First-principles data

formula  symmetry  method  result
V₅Cr₄Al  #123  r²SCAN + spin-orbit coupling  anisotropy constant K -0.28 MJ/m³; magneto-crystalline anisotropy energy E_MCA -0.025 meV per magnetic atom
TiTaMnCo  #99  r²SCAN + spin-orbit coupling  anisotropy constant K -0.38 MJ/m³; magneto-crystalline anisotropy energy E_MCA -0.13 meV per magnetic atom; total spin magnetisation (μ₀M_spin) 0.21 T
Mn₄FeCo₁₀Ge₅  #166  r²SCAN + spin-orbit coupling  anisotropy constant K -0.011 MJ/m³; total spin magnetisation (μ₀M_spin) 1.32 T
ScTiAs₂  #166  r²SCAN + spin-orbit coupling  anisotropy constant K -0.037 MJ/m³; total spin magnetisation (μ₀M_spin) 0.06 T
V₁₂Co  #166  r²SCAN + spin-orbit coupling  anisotropy constant K -0.29 MJ/m³; magneto-crystalline anisotropy energy E_MCA -0.063 meV per magnetic atom
MgFe₂NiC  #123  r²SCAN + spin-orbit coupling  anisotropy constant K 1.02 MJ/m³; magneto-crystalline anisotropy energy E_MCA 0.18 meV per magnetic atom
Cs2CrBr2Cl2  Cmce  r²SCAN + spin-orbit coupling  anisotropy constant K 0.00 MJ/m³; magneto-crystalline anisotropy energy E_MCA 0.00 meV per magnetic atom; total spin magnetisation (μ₀M_spin) 0.20 T
ZrTi₂Co₉  #166  r²SCAN + spin-orbit coupling  anisotropy constant K 0.90 MJ/m³; magneto-crystalline anisotropy energy E_MCA 0.077 meV per magnetic atom; μ₀H_a 2.7 T; κ (magnetic hardness) 1.27; theoretical (BH)_max 140 kJ/m³; total spin magnetisation (μ₀M_spin) 0.84 T
WMnNi₆  #123  r²SCAN + spin-orbit coupling  anisotropy constant K -0.86 MJ/m³; magneto-crystalline anisotropy energy E_MCA -0.49 meV per magnetic atom
FePd₆Cu  #123  r²SCAN + spin-orbit coupling  anisotropy constant K -0.35 MJ/m³; magneto-crystalline anisotropy energy E_MCA -0.25 meV per magnetic atom; total spin magnetisation (μ₀M_spin) 0.52 T
YFePt₆  #123  r²SCAN + spin-orbit coupling  anisotropy constant K -4.58 MJ/m³; magneto-crystalline anisotropy energy E_MCA -3.7 meV per magnetic atom; total spin magnetisation (μ₀M_spin) 0.47 T
CoPt3O8  R-3m  r²SCAN + spin-orbit coupling  anisotropy constant K 0.60 MJ/m³; magneto-crystalline anisotropy energy E_MCA 0.51 meV per magnetic atom
Mg2MnPt9  P4/mmm  r²SCAN + spin-orbit coupling  anisotropy constant K -0.63 MJ/m³; magneto-crystalline anisotropy energy E_MCA -0.72 meV per magnetic atom; total spin magnetisation (μ₀M_spin) 0.26 T
R-MnO₂  -  r²SCAN + spin-orbit coupling  anisotropy constant K 0.35 MJ/m³; magneto-crystalline anisotropy energy E_MCA 0.066 meV per magnetic atom
TiV₅Fe₆  #65  r²SCAN + spin-orbit coupling  anisotropy constant K 0.037 MJ/m³; magneto-crystalline anisotropy energy E_MCA 0.0032 meV per magnetic atom; μ₀H_a 0.28 T; κ (magnetic hardness) 0.65; theoretical (BH)_max 22 kJ/m³; total spin magnetisation (μ₀M_spin) 0.33 T
Sr₂MnNbO₆  #12  r²SCAN + spin-orbit coupling  anisotropy constant K 1.04 MJ/m³; magneto-crystalline anisotropy energy E_MCA 0.81 meV per magnetic atom